DFT results

compound  symmetry  method  result
Hg<sub>2</sub>Cs<sub>3</sub>F<sub>7</sub>  I4/mmm, no. 139  r²SCAN+rVV10  unit-cell volume (Z = 2) 492.2 Å³; volume per atom 20.51 Å³
fluorite-type SrCl<sub>2</sub>  Fm-3m, no. 225  PET-OMAD-S (machine-learned potential)  unit cell volume 329.6 Å³; number of atoms in the cell 12
Li2TiWO6  P4/m  PET-MAD-S 1.6 (machine-learned potential)  volume of the unit cell (10 atoms) 105.8 Å³
AlB2-type ThSi<sub>2</sub>  -  MS2  volume of the conventional unit cell (3 atoms) 59.46 Å³; volume per atom 19.82 Å³